K2Li2PdO4 [C2/m] by r2SCAN shifted to the HSE06 gap => refractive index at 589 nm at 5° to the c axis 2.08, RI at 589 nm (almost normal to the bc plane) 2.32, refractive index along the b axis at 589 nm 2.40
La2CoIrN [P4/mmm] by DFT (r2SCAN) => abs(m_spin) on Co (SOC) 1.59 μ_B, abs(m_spin) on N (SOC) 0.16 μ_B
MnVSe3 [P2_1/m] by HISS => magnetic moment 0.00 μB per atom
BaCuTe2O7 [Ama2], at T = 600 K by DFT (r2SCAN) => lattice thermal conductivity (kL) 2.3 W/m·K, isotopically pure lattice thermal conductivity 2.3 W/m·K, lattice thermal conductivity at a grain size of 100 nm 2.0 W/m·K, thermal diffusivity due to phonons 0.85 mm²/s, isochoric heat capacity Cv 2.74 MJ/(m³ K), mode-heat-capacity-weighted average anharmonic linewidth as a percentage of frequency 4.7